Computed values

formula & space group & method & E above hull [meV atom⁻¹] & energy of cohesion [eV/atom] & total DOS at the Fermi energy [per eV per atom] & bare electronic specific heat coefficient γ [mJ/(mol K²)] & crystal density [g/cc] & SOC-corrected formation energy [eV/atom] \\
\hline
Ga5Ir4Rh & P4/mmm, #123 & r²SCAN & 7 & 5.31 & 0.26 & 6.1 & 14.7 & -0.470 \\
Pd3Pt2Zn3 & Immm, #71 & r²SCAN & 57 & 3.97 & 0.35 & 6.64 & 13.03 & -0.447 \\
Al2Au8Mg & C2/m, #12 & r²SCAN & 15 & 3.61 & 0.21 & 5.6 & 14.76 & -0.328 \\
AuLaPt2Si & P4/nmm, #129 & r²SCAN & 0.0 & 5.73 & 0.46 & 5.40 & 12.88 & -1.033 \\